We ran r2SCAN+rVV10 on La5SnSe4 in I4/m and found that its mean Bader charge (La) is 1.55 e, its mean Bader charge (Sn) is -1.80 e and its mean Bader charge (Se) is -1.49 e.
When Ag7Au2 in P-62m is calculated with r2SCAN meta-GGA, the mean Bader charge (Ag) is 0.08 e and the mean Bader charge (Au) is -0.30 e.
When Sc3MnRh4 in P4/mmm is calculated with r2SCAN meta-GGA, the mean Bader charge (Sc) is 1.57 e, the mean Bader charge (Mn) is 0.76 e and the mean Bader charge (Rh) is -1.36 e.
We ran r2SCAN meta-GGA on Pt4AgB in C2/c and found that its mean Bader charge (Pt) is -0.20 e, its mean Bader charge (Ag) is 0.27 e and its mean Bader charge (B) is 0.53 e.
We ran r2SCAN+U on azurite (Cu3(CO3)2(OH)2) and found that its mean Bader charge (Cu) is 1.27 e, its mean Bader charge (H) is 0.63 e, its mean Bader charge (C) is 2.38 e and its mean Bader charge (O) is -1.23 e.
When ScTa2O6 in P321 is calculated with r2SCAN meta-GGA, the mean Bader charge (Sc) is 2.06 e, the mean Bader charge (Ta) is 2.87 e and the mean Bader charge (O) is -1.30 e.
We ran r2SCAN+rVV10 on KBaVS4 in P21/m and found that its mean Bader charge (K) is 0.85 e, its mean Bader charge (Ba) is 1.49 e, its mean Bader charge (V) is 1.60 e and its mean Bader charge (S) is -0.98 e.
We ran r2SCAN meta-GGA on Ti4InSbN2 in P-6m2 and found that its mean Bader charge (Ti) is 1.44 e, its mean Bader charge (In) is -0.86 e, its mean Bader charge (Sb) is -0.96 e and its mean Bader charge (N) is -1.96 e.
We ran r2SCAN meta-GGA on TiPdPt2 in P4/mmm and found that its mean Bader charge (Ti) is 1.67 e, its mean Bader charge (Pd) is -0.28 e and its mean Bader charge (Pt) is -0.70 e.
When RbK3Tl4Cl8 in R-3m is calculated with r2SCAN+rVV10, the mean Bader charge (Rb) is 0.84 e, the mean Bader charge (K) is 0.85 e, the mean Bader charge (Tl) is 0.73 e and the mean Bader charge (Cl) is -0.79 e.
We ran r2SCAN meta-GGA on Sc3Al2B2 in Cmmm and found that its mean Bader charge (Sc) is 1.42 e, its mean Bader charge (Al) is -0.70 e and its mean Bader charge (B) is -1.43 e.
When As3P in Cmcm is calculated with r2SCAN meta-GGA, the mean Bader charge (As) is 0.07 e and the mean Bader charge (P) is -0.21 e.
When CsAuPaTe3 in Cmcm is calculated with r2SCAN+rVV10, the mean Bader charge (Cs) is 0.77 e, the mean Bader charge (Au) is -0.40 e, the mean Bader charge (Pa) is 1.91 e and the mean Bader charge (Te) is -0.76 e.
When TlSi3BO8 in P-1 is calculated with r2SCAN meta-GGA, the mean Bader charge (Tl) is 0.85 e, the mean Bader charge (Si) is 3.35 e, the mean Bader charge (B) is 2.47 e and the mean Bader charge (O) is -1.67 e.
When SrHgPaBr6 in P-31c is calculated with r2SCAN+rVV10, the mean Bader charge (Sr) is 1.60 e, the mean Bader charge (Hg) is 0.02 e, the mean Bader charge (Pa) is 2.32 e and the mean Bader charge (Br) is -0.66 e.
We ran r2SCAN meta-GGA on ScTi2Ru3 in P4/mmm and found that its mean Bader charge (Sc) is 1.48 e, its mean Bader charge (Ti) is 1.44 e and its mean Bader charge (Ru) is -1.46 e.